Computed values

Nb2MnSi6 (space group C222) | DFT (PBEsol) | cell volume V (18 atoms): 244.7 Å³ | volume per atom: 13.60 Å³
Ba4SSe3 (space group P4/mmm) | DFT (PBEsol) | unit-cell volume (8 atoms): 274.3 Å³
Sr2B2O5 (space group Immm) | DFT (r2SCAN) | unit-cell volume (Z = 2): 283.0 Å³ | volume per atom: 15.72 Å³
rhombohedral Zr2Ti3N5 (space group R-3m, no. 166) | PET-MAD-S 1.6 (machine-learned potential) | unit cell volume (hexagonal axes): 317.4 Å³ | number of formula units Z: 3
tetragonal diiron boride | PET-OMat-S (machine-learned potential) | volume of the conventional unit cell: 108.3 Å³ | number of atoms in the cell: 12 | volume per atom: 9.028 Å³
Lu(NH2)3 (space group R-3c) | hybrid DFT (HSE06) | cell volume (hexagonal axes): 529.8 Å³ | number of atoms in the cell: 60
Mg2Cu2AsP (space group Imma) | MACE-MPA-0 (machine-learned potential) | conventional cell volume: 383.3 Å³ | number of formula units Z: 4 | volume per atom: 15.97 Å³
Mg2GaAsN4 (space group Pmn21) | DFT (PBEsol) | volume of the unit cell: 189.0 Å³ | number of formula units Z: 2
K2TlNpBr6 (space group P21/c) | r2SCAN+U | cell volume V (Z = 2): 751.8 Å³
Zn2SSe (space group P3m1) | DFT (r2SCAN) | cell volume (8 atoms): 169.0 Å³
trigonal copper aluminum ditelluride (space group P3m1, no. 156) | DFT (r2SCAN) | unit-cell volume: 110.4 Å³ | number of formula units Z: 1
Ca2GaSnN3 (space group Cmc21) | DFT (r2SCAN) | volume of the unit cell (Z = 4): 414.1 Å³ | volume per atom: 14.79 Å³
orthorhombic Ba2Br5 (space group Ibam, no. 72) | DFT (r2SCAN) | unit cell volume (Z = 4): 928.8 Å³ | volume per atom: 33.17 Å³
double perovskite Sr2VMoO6 | DFT (r2SCAN) (remark: not the ground state; doubtful) | volume of the unit cell (40 atoms): 474.4 Å³
monoclinic magnesium metastannate (space group C2/m, no. 12) | PET-MAD-S 1.6 (machine-learned potential) | cell volume (20 atoms): 235.6 Å³
orthorhombic LaSc2BiO6 (space group Pmm2, no. 25) | DFT (PBEsol) | unit-cell volume (10 atoms): 146.6 Å³ | volume per atom: 14.66 Å³